Computed values

| Crystal | Symmetry | Theory | Reflectance (450 nm) [%] | Reflectance (550 nm) [%] | Reflectance (633 nm) [%] | Reflectance (650 nm) [%] |
|---|---|---|---|---|---|---|
| Ti2NbB6 | P6/mmm | DFT-r2SCAN | 50 | 53 | 54 | 54 |
| Ba4RhI2Cl | P2/m | r²SCAN+rVV10 | 26 | 24 | 25 | 25 |
| YAu6Sn | C2/m | DFT-r2SCAN | 63 | 70 | 72 | 72 |
| LuNi2 Laves phase | Fd-3m | DFT-r2SCAN | 54 | 63 | 61 | 62 |
| Ca2CoRh2Ir2B4 | Fmmm | DFT-r2SCAN | 45 | 48 | 52 | 52 |
| CaY3Pt8 | P3m1 | DFT-r2SCAN | 53 | 52 | 55 | 56 |
| Ni4RhPt | P4/mmm | DFT-r2SCAN | 69 | 69 | 73 | 74 |
| MgCo8 | I4/mmm | DFT-r2SCAN | 58 | 64 | 65 | 65 |
| SrRuCuGe2 | I-4m2 | DFT-r2SCAN | 41 | 46 | 48 | 48 |
| Sc5ON4 | Immm | DFT-r2SCAN | 20 | 10 | 3 | 2 |
| Y2Co3Si | R-3m | DFT-r2SCAN | 51 | 52 | 57 | 58 |
| YPd4Sn3 | Pm | DFT-r2SCAN | 49 | 57 | 62 | 63 |
| LaY2Ag4Sn4 | Immm | DFT-r2SCAN | 52 | 49 | 49 | 48 |
| YPdZn | Cmcm | DFT-r2SCAN | 42 | 59 | 66 | 66 |
| V3Cr2Au | P4/mmm | DFT-r2SCAN | 59 | 55 | 54 | 55 |
| Mg2InGa6 | Immm | DFT-r2SCAN | 73 | 70 | 70 | 70 |